{"compound": "Nb2Au", "space_group": "I4/mmm", "method": "r2SCAN meta-GGA", "mean Bader charge (Nb) [e]": 0.47, "mean Bader charge (Au) [e]": -0.93}
{"compound": "monoclinic Sc4Sb2TeSe", "space_group": "P2/m, no. 10", "method": "r2SCAN meta-GGA", "colour CIELAB (L*)": 65, "colour CIELAB (a*)": 0.00, "colour CIELAB (b*)": -2, "colour CIELAB (C*)": 2}
{"compound": "monoclinic SrMnO2(SO4)", "space_group": "P2_1/c, no. 14", "method": "r2SCAN+U", "density [g/cm³]": 3.93, "energy above competing phases [meV/atom]": 55}
{"compound": "triclinic Ca5Y7Al16Cr2Si2O48", "space_group": "P1, no. 1", "method": "r2SCAN+U", "mean Bader charge (Ca) [e]": 1.60, "mean Bader charge (Y) [e]": 2.26, "mean Bader charge (Al) [e]": 2.57, "mean Bader charge (Cr) [e]": 2.19, "mean Bader charge (Si) [e]": 3.30, "mean Bader charge (O) [e]": -1.58}
{"compound": "wurtzite cadmium selenide", "experimental value": "band gap 1.74 eV (α, 298 K), band gap 1.7 eV (hexagonal)", "method": "HSE06 hybrid DFT", "calculated least direct gap [eV]": 1.58, "calculated band gap with spin-orbit coupling [eV]": 1.45}
{"compound": "orthorhombic BaTiO3(100)/InSe(0001) (P-6m2)", "method": "r2SCAN+rVV10", "work of separation [J/m²]": 0.34, "shortest distance across [Å]": 2.99, "interface dipole [eV]": 0.13}
{"compound": "orthorhombic Y2CrS4", "space_group": "Pca2_1, no. 29", "method": "r2SCAN meta-GGA", "net magnetic moment [μB per atom]": 0.00}
{"compound": "orthorhombic TaTcSi", "space_group": "Pnma, no. 62", "method": "Eliashberg theory (on r2SCAN's linear response, with PBEsol's spin-orbit correction)", "coherence length without defects in r2SCAN, with any correction for spin-orbit coupling [nm]": 73, "product of λ and the phonons' mean square energy in r2SCAN, with any correction for spin-orbit coupling [meV²]": 219, "logarithmic mean energy of the phonons that couple in r2SCAN, with any correction for spin-orbit coupling [meV]": 13.1}
{"compound": "rhombohedral Mg2MnWO6", "space_group": "R3, no. 146", "method": "HSE06 hybrid DFT", "sizes of the largest moments within atomic spheres (Mn) [μB]": 4.11}
{"compound": "tetragonal NiCu6Zn", "space_group": "P4/mmm, no. 123", "system": "-1.5% biaxial strain in the (001) plane", "method": "DFT (PBEsol)", "calculated band gap [eV]": 0.00}
{"compound": "Ag10InSn", "space_group": "C2/m", "method": "PET-OMAD-S (machine-learned potential)", "transverse speed of sound in a polycrystal [km/s]": 1.661, "elastic Debye temperature [K]": 214.8}
{"compound": "Mg2InN", "space_group": "P63/mmc", "method": "r2SCAN meta-GGA", "volume [Å³ per atom]": 16.9}
{"compound": "tetragonal LaW2N3", "space_group": "P4/mmm, no. 123", "method": "r2SCAN meta-GGA", "formation energy [eV per atom]": -1.00}
{"compound": "triclinic Ca2(BO3)(OH)·H2O", "space_group": "P1, no. 1", "method": "r2SCAN meta-GGA", "electron mass (at 9° from [10−1]) [m_e]": 0.47, "electron mass (at 7° from [111]) [m_e]": 0.57, "electron mass (at 26° from [1−10]) [m_e]": 0.62}
{"compound": "monoclinic Sc2GeO5", "space_group": "C2/c, no. 15", "method": "r2SCAN meta-GGA", "energy above hull [meV/atom]": 0.0, "cohesive energy [eV/atom]": 6.39, "density [g/cm³]": 3.97}
{"compound": "orthorhombic zirconium triiodide", "space_group": "Pmmn, no. 59", "experimental value": "ZrI3 (phase not stated): formation enthalpy -397.48 kJ/mol, or -1.0299 eV/atom (298 K)", "method": "BLYP", "remark": "it relaxed far from the starting structure", "formation energy [eV per atom]": -1.04}
{"compound": "Ba6Y2W3O18", "space_group": "R-3m", "system": "holes", "method": "r2SCAN with spin–orbit coupling", "Seebeck coefficient at 600 K (doping 1e+18 per cm³) [μV/K]": 836, "Seebeck coefficient at 600 K (doping 1e+19 per cm³) [μV/K]": 638, "Seebeck coefficient at 600 K (doping 1e+20 per cm³) [μV/K]": 440, "Seebeck coefficient at 600 K (doping 1e+21 per cm³) [μV/K]": 243}
{"compound": "cubic thallium dodecahydro-closo-dodecaborate", "space_group": "Fm-3, no. 202", "system": "at 300 K", "method": "r2SCAN meta-GGA", "cubic forces at classical thermal displacements percent of harmonic": 16}
{"compound": "MoAgNi2", "space_group": "I4/mmm", "method": "HSE06 hybrid DFT", "density of states within about 0.2 eV of the Fermi level [states/eV per atom]": 0.610, "mean Fermi velocity [10⁵ m/s]": 3.751}
{"compound": "Fe2Ni2In", "space_group": "R-3m", "method": "DFT-LDA", "calculated band gap [eV]": 0.00}
{"compound": "monoclinic LaZn3Ga3", "space_group": "P2_1/m, no. 11", "method": "r2SCAN meta-GGA", "states at the Fermi level [per eV per atom]": 0.27}
{"compound": "monoclinic Y2Pd3Ag4", "space_group": "C2/m, no. 12", "method": "r2SCAN meta-GGA", "permittivity at 633 nm (ε1)": 1.8, "permittivity at 633 nm (ε2)": 11}
{"compound": "NbPtSi", "space_group": "P-62m", "method": "r2SCAN meta-GGA", "interband ε2 (3 eV)": 14, "interband ε2 (5 eV)": 11}
{"compound": "glassy B24.2Ca16.5Al2.6O56.7", "method": "r2SCAN+rVV10", "remark": "a learned potential made the glass", "density [g/cm³]": 2.720, "Young's modulus [GPa]": 70.067, "mean coordination of the cations": 4.655, "mean bond length [Å]": 1.982, "formation energy [eV/atom]": -2.948}